{"formula": "HfMo2", "sg": "P63/mmc", "xc": "r2SCAN meta-GGA", "total spin moment [μB/formula unit]": 0.00}
{"formula": "Pd2Mg5Ca2Na", "sg": "P4/mbm, tetragonal", "xc": "r2SCAN meta-GGA", "total spin moment per formula unit [μB]": 0.00}
{"formula": "NiCo2VSi2", "sg": "Pmc2_1, orthorhombic", "xc": "DFT (PBE)", "remark": "another spin order may be lower", "magnetic moment [μB per formula unit]": 1.91}
{"formula": "Pt9Mn2Ta", "sg": "P4/mmm, tetragonal", "xc": "r2SCAN meta-GGA", "net magnetic moment [μB per formula unit]": 9.2}
{"formula": "InCu2BSe4", "sg": "I-42m, tetragonal", "xc": "r2SCAN meta-GGA", "net magnetic moment [μB per formula unit]": 0.00}
{"formula": "Bi3LaS6", "sg": "P2_1/c, monoclinic", "xc": "r²SCAN+rVV10", "magnetic moment [μB/formula unit]": 0.00}
{"formula": "NaCl-type NdN", "xc": "DFT-LDA", "remark": "other calculations of this phase find no net moment", "total magnetic moment per formula unit [μB]": 2.98}
{"formula": "HgAgBr3", "sg": "P2_1/m, monoclinic", "xc": "r²SCAN+D4", "magnetic moment [μB per formula unit]": 0.00}
{"formula": "HgMg3", "sg": "Pm-3m, cubic", "xc": "r2SCAN meta-GGA", "total magnetic moment [μB per formula unit]": 0.00}
{"formula": "KTlTe2", "sg": "I222", "xc": "r²SCAN+rVV10", "net magnetic moment [μB/formula unit]": 0.00}
{"formula": "Co2Te3", "sg": "R-3", "xc": "WC", "remark": "other calculations of this phase find no net moment", "net magnetic moment [μB/formula unit]": 0.61}
{"formula": "MnI3", "sg": "P63/mcm", "xc": "DFT-LDA", "remark": "another spin order may be lower", "net magnetic moment per formula unit [μB]": 3.97}
{"formula": "InCoLaO5", "sg": "P2_1/c, monoclinic", "xc": "r²SCAN+U", "total magnetic moment per formula unit [μB]": 0.25}
{"formula": "La2PI2", "sg": "P-3m1, trigonal", "xc": "optB86b-vdW", "net magnetic moment [μB/formula unit]": 0.00}
{"formula": "InCuS2", "sg": "Pmc2_1, orthorhombic", "xc": "r2SCAN meta-GGA", "total spin moment [μB per formula unit]": 0.00}
{"formula": "GaTbI", "sg": "P-3m1, trigonal", "xc": "vdW-DF3-opt2", "remark": "4f moments left out", "magnetic moment [μB/formula unit]": 0.00}